Calculated properties

Zr2TiO6 (space group P42/mnm) was studied in r²SCAN, where its O rms displacement ⟨u²⟩^(1/2) per Cartesian component at 0 K equals 5.5 pm, its O rms displacement ⟨u²⟩^(1/2) per Cartesian component at 300 K equals 7.6 pm, its Ti rms displacement ⟨u²⟩^(1/2) per Cartesian component at 0 K equals 4.1 pm, its Ti rms displacement ⟨u²⟩^(1/2) per Cartesian component at 300 K equals 7.1 pm, its Zr rms displacement ⟨u²⟩^(1/2) per Cartesian component at 0 K equals 3.5 pm and its Zr rms displacement ⟨u²⟩^(1/2) per Cartesian component at 300 K equals 6.9 pm.

tetragonal BaSr3Ti4O12 (space group I4mm, no. 107) was studied in r²SCAN, where its Ba rms displacement ⟨u²⟩^(1/2) per Cartesian component at 0 K equals 3.2 pm and its Ba rms displacement ⟨u²⟩^(1/2) per Cartesian component at 300 K equals 6.7 pm.

rhombohedral Li7TaO6 (space group R3, no. 146) was studied in r²SCAN, where its Li rms displacement ⟨u²⟩^(1/2) per Cartesian component at 0 K equals 7.9 pm, its Li rms displacement ⟨u²⟩^(1/2) per Cartesian component at 300 K equals 10.4 pm, its O rms displacement ⟨u²⟩^(1/2) per Cartesian component at 0 K equals 5.5 pm, its O rms displacement ⟨u²⟩^(1/2) per Cartesian component at 300 K equals 7.8 pm, its Ta rms displacement ⟨u²⟩^(1/2) per Cartesian component at 0 K equals 2.8 pm and its Ta rms displacement ⟨u²⟩^(1/2) per Cartesian component at 300 K equals 5.9 pm.

Ag2GaAlSe4 (space group I-4) was studied in r²SCAN, where its Ag rms displacement ⟨u²⟩^(1/2) per Cartesian component at 0 K equals 5.6 pm and its Ag rms displacement ⟨u²⟩^(1/2) per Cartesian component at 300 K equals 18.5 pm.